First-principles data

According to r²SCAN, Ca₂Pt₃Si₅ in Ibam, no. 72 has an unscreened Drude plasma frequency ħω_p of 3.45 eV, an unscreened plasma energy (minimum over polarisation directions) of 3.02 eV, an energy of the lowest-lying plasmon of 17.45 eV, a quasi-static Q_LSPR (−ε_1/ε_2) at 633 nm of 0.15, a solar absorptance of an opaque sample of 44 % and a daylight transmission at 10 nm thickness of 36 %.

At the PBEsol level, a (001)-oriented Hf₃NiGe₂ surface in Pnma, no. 62 (10.2 Å thick) shows a surface energy of 1.99 J/m^2.

At the r2SCAN+rVV10 level, a (101)-oriented NaBa₈Ag₇Te₈F₈ surface in I4̄m2, no. 119 shows a surface energy of 0.61 J/m^2.

According to r²SCAN, CuPO₄ in I4̄, no. 82 has an E_f of -1.53 eV atom⁻¹.

According to PBEsol, Co₂Ni in Cmcm, no. 63 has an a-axis resistivity at room temperature of 2.2 micro-ohm cm and a ρ (I ∥ c) at room temperature of 3.2 micro-ohm cm.

According to HSE06, the (010) surface of SrZnNi(PO4)2 in P-1 (ending in Zn over O, O, O, P and O, from the bulk band edges) has a conduction band minimum below the vacuum level of 2.48 eV.

According to r2SCAN with HSE06 band edges, a substitutional K impurity at the Ba site (K_Ba) in Ba₂ZnSi₂O₇ in C2/c, no. 15 (in the growth environment that most promotes this defect) (remark: further charges may be stable) has a defect formation energy at the valence band maximum (q = 0) of 1.60 eV and a defect formation energy at the valence band maximum (q = -1) of 2.85 eV.

At the r²SCAN level, Ca₇SnGe₂N₂ in Cmmm, no. 65 shows a Ge 4p electron count per atom (filled states) of 3.5, a barycentre of the filled part of the Ge 4p band referenced to the Fermi energy of -1.97 eV, a N 2p electron count per atom (filled states) of 4.9 and a barycentre of the filled part of the N 2p band referenced to the Fermi energy of -1.95 eV.

According to HSE06+SOC, p-type carriers in RbLuSe₂ in R3̄m, no. 166 has a peak τ-scaled power factor σS²/τ at room temperature of 4.3 ×10¹⁰ W/(m K² s), a peak τ-scaled power factor σS²/τ at 600 K of 11 ×10¹⁰ W/(m K² s) and a peak τ-scaled power factor σS²/τ at 900 K of 19 ×10¹⁰ W/(m K² s).

At the PBEsol level, Gd4GeAsSe2 in P2/m shows a ⟨d⟩ from the Gd site to its 6 NNs of 2.903 Å.

At the r²SCAN level, a (110)-oriented YbSn₃ surface in Pm3̄m, no. 221 (top layer half a layer of Sn, then YbSn) shows an outward relaxation of surface Sn atoms relative to the slab center of -0.23 Å.

According to HSE06, Cs₂H₂Cl₃F in Fmm2, no. 42 has a computed E_g of 6.23 eV.

According to MACE-MPA-0 (machine-learned potential), V3Al2C2N3 in R3m (-3% biaxial strain in the (10-10) plane) has an E_strain of 23.32 meV/atom and an average of the two in-plane principal stresses (tension taken as positive) of -14.85 GPa.

At the r2SCAN+rVV10 with HSE06 band edges level, the K₂SO₄(010)/NbFeSb(110) interface shows a valence band discontinuity ΔE_v (positive if higher in K₂SO₄) of -4.37 eV and a conduction band discontinuity ΔE_c (positive if higher in K₂SO₄) of 1.96 eV.

According to r2SCAN+rVV10, BiGaTe₃ in P2₁/m, no. 11 has a Bi 6s electron count per atom (filled states) of 2.0, a mean energy of the filled bismuth 6s states measured from the valence band edge of -10.93 eV, a Bi 6p electron count per atom (filled states) of 2.6, a Ga 4s electron count per atom (filled states) of 1.2, a mean energy of the filled gallium 4s states measured from the valence band edge of -7.21 eV and a Ga 4p electron count per atom (filled states) of 1.9.

According to r2SCAN with HSE06 band edges, a W-on-Sc antisite defect (W_Sc) in ScWN₃ in P2₁/m, no. 11 (at the chemical potentials of the host's decomposition phases) has a formation energy (E_F = E_g/2) of 0.39 eV.

At the r²SCAN level, a random solid solution of Cr₂.₂₅Mo₀.₇₅Ge in Pm3̄n, no. 223 shows a mean magnitude of m_s(Cr) inside atomic spheres of 1.98 μB and a mean magnitude of m_s(Mo) inside atomic spheres of 0.26 μB.

According to r2SCAN+rVV10, Li₂Ba₄Cd₃As₆ in Cmcm, no. 63 has an effective mass of electrons of 0.54 m0.

At the r²SCAN level, CuCoSnS₄ in Imma, no. 74 shows a Sn a-axis RMS displacement at 298 K of 0.084 Å, a b-axis RMS displacement of Sn at 298 K of 0.074 Å, a root mean square atomic displacement (Sn, ∥ c, 298 K) of 0.076 Å, a S a-axis RMS displacement at 298 K of 0.075 Å, a b-axis RMS displacement of S at 298 K of 0.078 Å and a root mean square atomic displacement (S, ∥ c, 298 K) of 0.075 Å.

At the r²SCAN level, CsTlSc₂S₄ in P6̄m2, no. 187 shows a principal component of the electric field gradient at the cesium site of -22.0 ×10²¹ V/m², a cesium electric field gradient (EFG) asymmetry parameter of 0.00, an unsigned quadrupole coupling constant (QCC) of Cs of 1.82 MHz, a max. NQR freq. (Cs) of 0.391 MHz, a principal component of the electric field gradient at the thallium site of -9.53 ×10²¹ V/m² and a thallium electric field gradient (EFG) asymmetry parameter of 0.00.

According to r²SCAN, Bi2(SO4)3 in R-3 has an effective mass of electrons of 4.60 m0.

At the r2SCAN+rVV10 level, amorphous silicon boron oxynitride (Si₀.₇₈B₀.₂₂O₁.₀₂₅N₀.₅₇₇) (remark: a learned potential made the glass) shows a Born effective charge averaged over B atoms of 2.06 e, a Born effective charge averaged over N atoms of -2.04 e, a Born effective charge averaged over O atoms of -1.75 e and a Born effective charge averaged over Si atoms of 3.23 e.

According to HSE06, the Cd–vacancy complex (Cd_Ga–Va_Ga) in alpha-GaN (remark: Cd_Ga–v_Ga(-4) may not be converged; Cd_Ga–v_Ga can rearrange into a lower defect) has a total spin moment for q = -4 of 0 μB.

At the r2SCAN+U level, AcFeO₃ in Imma, no. 74 shows an E_f of -2.85 eV atom⁻¹.

At the r²SCAN level, Y₃Ni₂Ge₃ in Cmcm, no. 63 shows an average Y Bader charge of 1.64 e, an average Ni Bader charge of -0.74 e and an average Ge Bader charge of -1.15 e.

At the r²SCAN level, Ba₂CaWO₆ in C2/m, no. 12 shows an electronic part of the relative permittivity (ε_el) of 4.17, an ionic dielectric constant of 22.0, a refractive index of 2.04, an optical anisotropy Δn of 0.008, a below-bandgap Fresnel reflectance of 0.117 and an electronic contribution to the polarizability of 18.2 Å³ per formula unit.

According to r2SCAN+rVV10, Ba₃Mg₂Bi₂Sb₂ in C2/m, no. 12 has an unscreened plasma frequency of 0.76 eV, an RMS Fermi velocity of 2.79 ×10⁵ m/s, an interconnect figure of merit ρλ of 258 ×10⁻¹⁶ Ω m², a min. plasma freq. of 0.25 eV, a maximum plasma energy ħω_p of 0.99 eV and a resistivity scaling figure of merit ρλ for the best axis of 157 ×10⁻¹⁶ Ω m².

According to r²SCAN, CuSnAs2 in I-42d has a stiffness coefficient c11 of 76.2 GPa, a stiffness coefficient c12 of 66.5 GPa, a stiffness coefficient c13 of 60.6 GPa, a stiffness coefficient c33 of 85.0 GPa, a stiffness coefficient c44 of 22.1 GPa and a stiffness coefficient c66 of 28.7 GPa.

At the r2SCAN with HSE06 band edges level, ErSi on 4H-SiC(0001) (remark: this method failed its lab check; 4f levels left out) shows an n-SBH of 1.09 eV and a p-SBH of 2.04 eV.

At the r2SCAN+rVV10 level, In₇Sn₂Bi₃ in P2/m, no. 10 shows an energy width ΔE of the hyperbolic window of 0.00 eV and a mean ε2 over 800–2500 nm (interband only, no Drude term) of 93.

At the r2SCAN+SOC level, CaAl2Si2O8 in P-1 shows a spin-splitting energy ΔE (VB) of 0.00 meV, a valence-band spin-splitting constant of 0.00 eV Å, a spin-splitting energy ΔE (CB) of 0.00 meV and a coefficient α of the linear-in-k spin splitting in the conduction band of 0.00 eV Å.

According to r²SCAN, PdAu₂Bi in Pmmn, no. 59 has a real relative permittivity (n² − k²) at 633 nm of -9.6 and an ε_2 at 633 nm of 22.